Simulation summary

When Zr2GaN (P63/mmc) is calculated with r2SCAN meta-GGA, the unit cell volume (Z = 2) is 128.8 Å³.
We ran GGA-PBEsol on HfCd (P4/nmm) and found that its unit cell volume (Z = 2) is 82.41 Å³.
When ScAlTe3 (Cmc21) is calculated with r2SCAN+rVV10, the unit cell volume is 627.8 Å³, the number of formula units Z is 4 and the volume per atom is 31.39 Å³.
We ran PBE+D3(BJ) on LiSbNF (R3m) and found that its unit cell volume (hexagonal axes) is 170.9 Å³, its number of formula units Z is 3 and its volume per atom is 14.24 Å³.
When cubic caesium silver antimony bromide is calculated with HSE06 hybrid DFT, the unit cell volume (Z = 4) is 1448 Å³.
When caesium monofluorophosphate (Pnma) is calculated with GGA-PBEsol, the unit cell volume is 573.5 Å³ and the number of atoms in the cell is 28.
We ran PBE+D3(BJ) on beta-indium(II) selenide and found that its unit cell volume (8 atoms) is 235.1 Å³.
When Ti2Rh2MgZn (C2/m) is calculated with GGA-PBEsol, the unit cell volume is 183.0 Å³ and the number of atoms in the cell is 12.
When silicon ditelluride (P41212) is calculated with r2SCAN meta-GGA (remark: doubtful: two programs disagree under PBEsol), the unit cell volume (12 atoms) is 410.1 Å³.
When CuNiO2 (I4122) is calculated with GGA-PBEsol, the unit cell volume (16 atoms) is 161.8 Å³.
We ran GGA-PBE on LiLaSn2 (Cmcm) and found that its unit cell volume (16 atoms) is 407.7 Å³.
We ran r2SCAN+U on LiNbO3-type nickel titanium oxide and found that its unit cell volume (hexagonal axes, Z = 6) is 303.3 Å³.